Computed values

crystal  symmetry  functional  remark  result
Cs₂PdSe₂  Immm  GGA-PBEsol  -  cell volume (Z = 2) 312.5 Å³; volume per atom 31.25 Å³
NbVMo2  P4/mmm  AM05  -  volume of the unit cell 60.70 Å³; number of formula units Z 1; volume per atom 15.18 Å³
La₂ZnO₄  C2/m  r2SCAN meta-GGA  -  volume of the unit cell 471.8 Å³; number of formula units Z 4
NiIn₄Cu₂  I4/mmm  GGA-PBEsol  -  cell volume V (Z = 2) 246.9 Å³
BaZnAg₂Ga  I4mm  r2SCAN+D3(BJ)  -  unit-cell volume 227.7 Å³; number of atoms in the cell 10
LaBiAl2O6  P4/nbm  MACE-MPA-0 (machine-learned potential)  -  unit cell volume 223.6 Å³; number of atoms in the cell 20; volume per atom 11.18 Å³
Sc₃PtZn₃Si₂  P6̄2m  r2SCAN+SOC  -  unit cell volume (Z = 1) 151.1 Å³
CdSbBr  P2₁/m  optB88-vdW  -  unit cell volume (Z = 2) 194.7 Å³
Sc₂GeS  R3̄m  PET-OMAD-S (machine-learned potential)  -  conventional cell volume (hexagonal axes) 224.4 Å³; number of atoms in the cell 12
ZnHfN2  P3m1  r2SCAN meta-GGA  -  cell volume 48.20 Å³; number of atoms in the cell 4; volume per atom 12.05 Å³
SrMgZn10  Pmmm  r2SCAN meta-GGA  -  unit-cell volume 205.1 Å³; number of atoms in the cell 12
L11 AgSbTe₂  -  r2SCAN meta-GGA  -  cell volume (hexagonal axes) 339.7 Å³; number of formula units Z 3
TiTaWAl  P4mm  r2SCAN+SOC  -  cell volume V 65.67 Å³; number of atoms in the cell 4
In2S  R-3m  r2SCAN+rVV10  -  conventional cell volume (hexagonal axes, Z = 6) 443.0 Å³
Nb4Co3  P6/mmm  SOGGA11  -  unit cell volume 103.0 Å³; number of formula units Z 1; volume per atom 14.72 Å³
Mn₃Pd₂Pt  P4/mmm  GGA-PBE  -  unit cell volume 87.72 Å³; number of formula units Z 1
ordered K₀.₂₅Rb₀.₇₅LiTe  Amm2  GGA-PBEsol  -  unit cell volume 741.7 Å³; number of atoms in the cell 24
Ba₄MnCuSi₆  Fmm2  GGA-PBEsol  not the ground state  conventional cell volume 1185 Å³; number of atoms in the cell 48; volume per atom 24.69 Å³
In₂AuCl₃  P3̄m1  r2SCAN meta-GGA  -  volume of the unit cell 166.6 Å³; number of formula units Z 1
Sr₂ZrFeO₆  Fm3̄m  SevenNet-l3i5 (machine-learned potential)  -  volume of the unit cell (Z = 4) 530.0 Å³
InB₃N₄  Imm2  PET-OMat-S+D3(BJ) (machine-learned potential)  -  volume of the unit cell (16 atoms) 185.4 Å³
Pt2BiSbAs2  P21  DFT-LDA  -  unit cell volume (12 atoms) 243.1 Å³; volume per atom 20.26 Å³
MgGa₂S₄  Cmcm  SevenNet-0 (machine-learned potential)  -  volume of the conventional unit cell (Z = 4) 506.8 Å³
Zr₃SiO₈  R3̄m  rigid-ion Morse (force field)  -  unit-cell volume (hexagonal axes) 386.6 Å³; number of atoms in the cell 36; volume per atom 10.74 Å³
NiAl₂  Fm3̄m  r2SCAN meta-GGA  -  conventional cell volume (Z = 4) 179.2 Å³; volume per atom 14.94 Å³
IrCuZn4  P4/mmm  r2SCAN+rVV10  -  volume of the unit cell 96.26 Å³; number of atoms in the cell 6
LaNbO₄  P4̄m2  GGA-PBE  -  cell volume V (Z = 1) 77.26 Å³
GaBNSb  P3m1  MACE-MPA-0 (machine-learned potential)  -  unit cell volume (4 atoms) 63.62 Å³; volume per atom 15.91 Å³
SnO  P6₃mc  DFT-LDA  -  conventional cell volume 141.1 Å³; number of atoms in the cell 8
Cu2O  I41/amd  r2SCAN meta-GGA  -  cell volume V 139.1 Å³; number of atoms in the cell 12
CuAu-ordered In₀.₅Ga₀.₅Sb  -  PBE+D3  -  conventional cell volume 129.0 Å³; number of atoms in the cell 4; volume per atom 32.25 Å³
MgInVCl₆  P312  MACE-MPA-0 (machine-learned potential)  doubtful: it relaxed to a cell whose proportions differ from the given one's by over 8%  unit-cell volume (9 atoms) 257.8 Å³